According to r²SCAN, β-osmium tetraphosphide (space group P-1, no. 2) has an electron effective mass m* of 0.63 m_e.
At the r2SCAN+rVV10 level, C<sub>12</sub>H<sub>17</sub>BrO<sub>2</sub> (space group P-1, no. 2) shows an electron effective mass m* of 18.00 m_e.
At the r2SCAN+U level, Cr2 Fe1 Mn3 O24 P6 (space group P1, no. 1) shows an electron effective mass m* of 2.40 m_e.
At the r²SCAN level, Bi1 La1 Ni1 (space group F-43m, no. 216) shows an electron effective mass m* of 0.63 m_e.
At the r2SCAN+rVV10 level, C<sub>7</sub>H<sub>15</sub>NO<sub>3</sub> (space group P2<sub>1</sub>, no. 4) shows an electron effective mass m* of 2.90 m_e.
At the LAK level, O8 P2 Sr1 Ti1 (space group P-3m1, no. 164) shows an electron effective mass m* of 1.29 m_e.
According to r2SCAN+rVV10, Br6 Pu2 Tl1 (space group P-31m, no. 162) has an electron effective mass m* of 48.00 m_e.
At the r²SCAN level, MgCdHg2S4 (space group P3m1) shows an electron effective mass m* of 0.10 m_e.
According to WC, CsBeAs (space group P4/nmm) has an electron effective mass m* of 0.15 m_e.
According to r²SCAN, O6 Pa1 Pu1 Rb2 (space group P4/mmm, no. 123) has an electron effective mass m* of 7.90 m_e.
At the r²SCAN level, FrAl5S8 (space group C2/m) shows an electron effective mass m* of 0.63 m_e.
According to r2SCAN+rVV10, Cl1 H1 Hf1 Te1 (space group R3m, no. 160) has an electron effective mass m* of 0.74 m_e.
According to r2SCAN+rVV10, thallium tribromide (space group C2/m, no. 12) has an electron effective mass m* of 0.62 m_e.
According to r²SCAN, Ba1 Gd2 O4 (space group Pnma, no. 62) has an electron effective mass m* of 0.74 m_e.
At the GGA-PBEsol level, Cd1 Cl4 K2 (space group C2/m, no. 12) shows an electron effective mass m* of 0.42 m_e.
According to r2SCAN+rVV10, C<sub>10</sub>H<sub>5</sub>FO<sub>3</sub> (space group P-1, no. 2) has an electron effective mass m* of 2.10 m_e.